Computed values

PET-OMat-S (machine-learned potential) run on Al5ScY4 in P4/mmm finished: lowest zone-center optical phonon frequency (negative if imaginary) = 71.46 1/cm
HISS+SOC run on LaRhGe in P-6m2, on the lattice of LaNiGe finished: density of electronic states g(E) within roughly 0.2 eV on either side of the Fermi level = 0.683 states/eV per atom, average band velocity magnitude at E_F = 4.341 10⁵ m/s
r²SCAN run on GdYZn2As2O2 in P4mm finished: enthalpy of formation = -2.02 eV per atom
r²SCAN run on rock-salt InSe in Fm-3m finished: electron occupation of the 5s subshell per indium atom = 1.4, occupied In 5s band center relative to the Fermi level = -4.68 eV, electron occupation of the 5p subshell per indium atom = 1.4, electron occupation of the 4p subshell per selenium atom = 4.5, occupied Se 4p band center relative to the Fermi level = -3.83 eV
r2SCAN+U run on NiO6PuSr in C2/c finished: absolute local spin moment on Ni including SOC = 0.97 Bohr magnetons, absolute local spin moment on Pu including SOC = 1.06 Bohr magnetons
r²SCAN run on AuPd14Sn in Amm2 finished: tin electric field gradient (V_zz) = 5.55 ×10²¹ V/m², EFG asymmetry parameter η at the Sn site = 0.10
GGA-PBEsol run on GaSiO3 in P-31m, (11-20) surface, 4.7 Å film (remark: doubtful: the cells may differ in a second way, such as a distortion that only some of them made, so their differences needn't come from the stated change) finished: computed bandgap = 3.25 eV
r²SCAN run on C3Cr2Hf2 in C2/m, nonmagnetic calculation finished: atomic volume = 11.6 Å³ per atom
r²SCAN run on CrMn2V3 in P4/mmm finished: reflectance dip wavelength = 670 nm, reflectivity at the dip wavelength = 48 %
a fit to the RPA's screening (on r2SCAN's bands) run on Ba5SrMg2Si4O16 in P2/c finished: screening wave vector = 1.39 Å⁻¹
HSE run on Fe6GaMg in P4/mmm (remark: doubtful: it relaxed to a cell whose proportions differ from the given one's by over 8%) finished: net magnetic moment μ = 2.10 Bohr magnetons per atom
AMSET (on HSE06's bands) run on InSe3 in P1 finished: electron drift mobility in the photodiode = 77.5 cm² V⁻¹ s⁻¹, hole mobility in the photodiode = 6.4 cm² V⁻¹ s⁻¹
HSE run on CdHgZn2S4 in Cm, at 2 GPa finished: atomic volume = 22.1 Å³ per atom
r²SCAN run on CuSe7SiY3 in P63 finished: high-frequency relative permittivity = 7.97, lattice contribution to the permittivity ε_latt = 8.46, real part of the refractive index = 2.82, linear birefringence = 0.064, normal-incidence reflectivity from ε_∞ = 0.227, electronic polarizability α_e = 46.4 Å³ per formula unit
r²SCAN run on KRbLaYTeS3 in Pm finished: enthalpy of formation = -2.05 eV per atom
r²SCAN run on Ru5VZr4 in P4/mmm finished: mean Bader charge on zirconium atoms = 1.55 e, mean Bader charge on vanadium atoms = 1.06 e, mean Bader charge on ruthenium atoms = -1.45 e